DFT (r2SCAN) gives Ge1 Nb3 Si2 V3 (P-62m, #189) a conventional cell volume of 136.2 Å³ and a number of formula units Z of 1.

PET-OMAD-S (machine-learned potential) predicts that Ag1 Br2 K1 (P-3m1, #164) has a unit cell volume (4 atoms) of 112.3 Å³ and a volume per atom of 28.06 Å³.

r2SCAN+rVV10 predicts that ordered Hg$_{0.75}$Cd$_{0.25}$Te (Amm2, #38) has a unit cell volume (16 atoms) of 586.1 Å³ and a volume per atom of 36.63 Å³.

DFT-PBEsol predicts that As1 In3 P2 (Pmn2$_1$, #31) has a unit cell volume (12 atoms) of 315.3 Å³ and a volume per atom of 26.27 Å³.

DFT (r2SCAN) gives Ge1 Mg2 Sn1 Sr1 (I4mm, #107) a volume of the unit cell of 257.2 Å³ and a number of atoms in the cell of 10.

DFT (r2SCAN) gives Ti3Te (Pm-3n) a unit cell volume (8 atoms) of 139.5 Å³.

hybrid DFT (HSE06) predicts that Li1 Mg1 Na1 Te2 (Cm, #8) has a volume of the conventional unit cell of 281.7 Å³ and a number of atoms in the cell of 10.

DFT-PBE gives Cs3Cu8Se6 (C2/m) a unit cell volume of 787.8 Å³ and a number of formula units Z of 2.

DFT-PBEsol gives Pb2TiSnO6 (P4/mmm) a cell volume V of 128.1 Å³ and a number of atoms in the cell of 10.

DFT-PBEsol predicts that Al8 Fe6 Ir1 Ni1 (I4/mmm, #139) has a unit cell volume of 376.9 Å³ and a number of atoms in the cell of 32.

DFT (r2SCAN) gives F12 Ru1 Tl2 Zn3 (R-3m, #166) a volume of the unit cell (hexagonal axes) of 849.4 Å³ and a number of formula units Z of 3.

DFT-PBEsol predicts that Cu1 Ta4 (Fmmm, #69) has a volume of the unit cell (Z = 4) of 330.0 Å³.

DFT (r2SCAN) predicts that Fe1 Ir1 Ru1 V1 (Pmmm, #47) has a cell volume of 52.76 Å³ and a number of formula units Z of 1.

DFT-PBEsol predicts that Ga4 P1 Sb3 (P-43m, #215) has a cell volume V of 209.8 Å³ and a number of formula units Z of 1.

AM05 gives TiTaN2 (P4/mmm) a volume of the unit cell (Z = 1) of 39.68 Å³.

DFT (r2SCAN) gives Cl6 K1 Ru2 (P-31m, #162) a volume of the unit cell of 231.8 Å³, a number of atoms in the cell of 9 and a volume per atom of 25.76 Å³.